First-principles data

* Cs$_2$AgFeCl$_6$ double perovskite: r2SCAN+U+rVV10 average QTAIM atomic volume of Cs 34.7 Å^3, average QTAIM atomic volume of Ag 18.1 Å^3, average QTAIM atomic volume of Fe 9.4 Å^3, average QTAIM atomic volume of Cl 27.9 Å^3
* beta'-Mo$_9$O$_{26}$: r2SCAN+U average QTAIM atomic volume of Mo 9.2 Å^3, average QTAIM atomic volume of O 15.1 Å^3
* Sc$_3$RhGa$_2$AlGe$_2$ (Amm2): DFT-r2SCAN average QTAIM atomic volume of Sc 11.5 Å^3, average QTAIM atomic volume of Rh 25.3 Å^3, average QTAIM atomic volume of Ga 16.9 Å^3, average QTAIM atomic volume of Al 8.8 Å^3, average QTAIM atomic volume of Ge 26.3 Å^3
* AgSnGeS$_4$ (Imma): DFT-r2SCAN average QTAIM atomic volume of Ag 21.7 Å^3, average QTAIM atomic volume of Sn 15.1 Å^3, average QTAIM atomic volume of Ge 13.9 Å^3, average QTAIM atomic volume of S 25.3 Å^3
* Zr$_3$CdH (Pm$\bar{3}$m): DFT-r2SCAN average QTAIM atomic volume of Zr 18.7 Å^3, average QTAIM atomic volume of Cd 27.1 Å^3, average QTAIM atomic volume of H 6.1 Å^3
* Ni$_{12}$Al$_3$Sn (P4/mmm): DFT-r2SCAN average QTAIM atomic volume of Ni 12.7 Å^3, average QTAIM atomic volume of Al 5.1 Å^3, average QTAIM atomic volume of Sn 14.4 Å^3
* Bi$_2$Sn$_2$Se$_5$ (P$\bar{3}$m1): r2SCAN+rVV10 average QTAIM atomic volume of Bi 24.7 Å^3, average QTAIM atomic volume of Sn 23.2 Å^3, average QTAIM atomic volume of Se 31.4 Å^3
* Ag3MnBr6Cl2 (C2/m): r2SCAN+U+rVV10 average QTAIM atomic volume of Ag 17.2 Å^3, average QTAIM atomic volume of Mn 11.9 Å^3, average QTAIM atomic volume of Br 31.4 Å^3, average QTAIM atomic volume of Cl 27.7 Å^3